Calculated properties

When Ag(001) on ScN(001) (rock salt structure) is calculated with r2SCAN+rVV10 (remark: this method failed its lab check), the work of separation is 1.12 J/m², the W_adh (upper limit 2 × metal surface energy) is 1.12 J/m² and the θc is 98 °.

When a cubic TmMg(100)/fcc Cu(100) junction is calculated with r2SCAN+rVV10, the work of separation is 2.89 J/m², the shortest interatomic distance across the interface is 2.56 Å and the Φ(TmMg) − Φ(Cu) is -1.42 eV.

We ran r2SCAN+rVV10 on a rutile-type RuO2(110)/orthorhombic CuSe2(101) junction and found that its work of separation is 0.96 J/m², its shortest interatomic distance across the interface is 1.80 Å and its Φ(RuO2) − Φ(CuSe2) is 0.28 eV.

We ran r2SCAN+rVV10 on a hexagonal SrAgP(0001)/tetragonal CaMoO4(112) junction and found that its work of separation is 0.85 J/m², its shortest interatomic distance across the interface is 2.35 Å and its interface dipole is -2.16 eV.

When a tetragonal CdSiAs2(110)/cubic Ge(110) junction is calculated with r2SCAN+rVV10, the work of separation is 1.88 J/m², the shortest interatomic distance across the interface is 2.42 Å and the interface dipole is -0.24 eV.

When a tetragonal Ba4Sb2O(001)/cubic Si(100) junction is calculated with r2SCAN+rVV10, the work of separation is 1.17 J/m², the shortest interatomic distance across the interface is 2.71 Å and the interface dipole is -1.94 eV.

When a tetragonal Nb3Si2(100)/MgAgAs-type HoAuSn(110) junction is calculated with r2SCAN+rVV10 (remark: this method failed a lab check: work of separation), the work of separation is 2.95 J/m².

When a body-centered cubic Na(100)/cubic LaPt2(100) junction is calculated with r2SCAN+rVV10, the work of separation is 1.26 J/m², the shortest interatomic distance across the interface is 2.80 Å and the Φ(Na) − Φ(LaPt2) is -1.32 eV.

When an orthorhombic PtGe2(101)/trigonal CuScS2(11-20) junction is calculated with r2SCAN+rVV10 (remark: this method failed a lab check: work of separation), the work of separation is 1.25 J/m².

When P63/mmc K3Sb(10-11) on R-3m CuCrO2(1-102) is calculated with r2SCAN+rVV10, the work of separation is 0.73 J/m², the shortest interatomic distance across the interface is 2.58 Å and the interface dipole is -2.18 eV.

When P21/c La2SiO5(100) on F-43m AlP(111)A is calculated with r2SCAN+rVV10, the work of separation is 1.50 J/m², the shortest interatomic distance across the interface is 1.82 Å and the interface dipole is -2.23 eV.

When I-42d AgGaS2(101) on I-42d ZnSiAs2(101) is calculated with r2SCAN+rVV10, the work of separation is 0.82 J/m², the shortest interatomic distance across the interface is 2.38 Å and the interface dipole is -0.06 eV.

We ran r2SCAN+rVV10 on an orthorhombic MoO3(100)/orthorhombic K2S3(110) junction and found that its work of separation is 0.304 J/m², its shortest interatomic distance across the interface is 2.60 Å and its interface dipole is 2.36 eV.

We ran r2SCAN+rVV10 on an orthorhombic CaSnO3(100)/monoclinic LaTaO4(100) junction and found that its work of separation is 1.47 J/m², its shortest interatomic distance across the interface is 2.32 Å and its interface dipole is 0.596 eV.

When Fm-3m Au(111) on C2/c ZnSiO3(100) is calculated with r2SCAN+rVV10 (remark: this method failed a lab check: work of separation), the work of separation is 0.974 J/m².

We ran r2SCAN+rVV10 on a cubic ErAuSn(110)/tetragonal AlGaAs2(112) [zincblende (110)] junction and found that its work of separation is 1.48 J/m², its shortest interatomic distance across the interface is 2.57 Å and its interface dipole is -0.48 eV.

When a CdI2-type PdTe2(0001)/orthorhombic ZrTe5(010) junction is calculated with r2SCAN+rVV10, the work of separation is 0.24 J/m², the shortest interatomic distance across the interface is 3.69 Å and the Φ(PdTe2) − Φ(ZrTe5) is 0.37 eV.

When a tetragonal ZrS(001)/hexagonal AlN(10-10) junction is calculated with r2SCAN+rVV10 (remark: this method failed a lab check: work of separation), the work of separation is 1.09 J/m².

When the In(101)/MoSi2(110) interface is calculated with r2SCAN+rVV10, the work of separation is 1.69 J/m², the W_adh (upper limit 2 × metal surface energy) is 1.03 J/m², the θc is 0 ° and the metal–substrate distance is 2.45 Å.

We ran r2SCAN+rVV10 on a tetragonal MoO2(100)/orthorhombic NiSi(011) junction and found that its work of separation is 1.68 J/m², its shortest interatomic distance across the interface is 1.67 Å and its Φ(MoO2) − Φ(NiSi) is 1.61 eV.

We ran r2SCAN+rVV10 on a tetragonal CuGaTe2(110)/tetragonal Ba2OTe(001) junction and found that its work of separation is 0.32 J/m², its shortest interatomic distance across the interface is 2.71 Å and its interface dipole is 0.97 eV.

We ran r2SCAN+rVV10 on a body-centered cubic Na(100)/hexagonal PtSn(10-10) junction and found that its work of separation is 1.38 J/m², its shortest interatomic distance across the interface is 2.90 Å and its Φ(Na) − Φ(PtSn) is -1.89 eV.

We ran r2SCAN+rVV10 on P-3m1 TiSe2(0001) on P63/m Nb3Te4(11-20) and found that its work of separation is 0.299 J/m², its shortest interatomic distance across the interface is 2.69 Å and its Φ(TiSe2) − Φ(Nb3Te4) is 1.10 eV.

We ran r2SCAN+rVV10 on a trigonal PtSe2(0001)/A15 Nb3Au(111) junction and found that its work of separation is 2.38 J/m², its shortest interatomic distance across the interface is 2.60 Å and its Φ(PtSe2) − Φ(Nb3Au) is 0.95 eV.

When Pm-3m TaIr3(110) on P63/mmc AgAlO2(10-10) is calculated with r2SCAN+rVV10 (remark: this method failed a lab check: work of separation), the work of separation is 2.17 J/m².

When a hexagonal Hf2S(0001)/hexagonal V2AlC(0001) junction is calculated with r2SCAN+rVV10, the work of separation is 4.41 J/m², the shortest interatomic distance across the interface is 2.62 Å and the Φ(Hf2S) − Φ(V2AlC) is -0.37 eV.

When a rhombohedral BaTiO3(11-20)/trigonal BaZnO2(01-12) junction is calculated with r2SCAN+rVV10, the work of separation is 2.10 J/m², the shortest interatomic distance across the interface is 1.97 Å and the interface dipole is 0.466 eV.

When a tetragonal Pt2Si(100)/cubic Mg2Si(111) junction is calculated with r2SCAN+rVV10 (remark: this method failed a lab check: work of separation), the work of separation is 2.18 J/m².

We ran r2SCAN+rVV10 on Fm-3m RbBr(110) on F-43m AlP(110), fit 2 and found that its work of separation is 0.438 J/m², its shortest interatomic distance across the interface is 2.49 Å and its interface dipole is -2.60 eV.

We ran r2SCAN+rVV10 on a cation-ordered rock-salt Li3NbO4(100)/rhombohedral KPrS2(10-14) junction and found that its work of separation is 0.50 J/m², its shortest interatomic distance across the interface is 2.58 Å and its interface dipole is -0.22 eV.

We ran r2SCAN+rVV10 on a tetragonal ZrS(001)/cubic CoSi(100) junction and found that its work of separation is 1.44 J/m², its shortest interatomic distance across the interface is 2.24 Å and its Φ(ZrS) − Φ(CoSi) is -1.30 eV.

When Pm-3m SrTiO3(100) on P63/mmc CuScO2(11-20) is calculated with r2SCAN+rVV10, the work of separation is 1.64 J/m², the shortest interatomic distance across the interface is 1.93 Å and the interface dipole is 0.83 eV.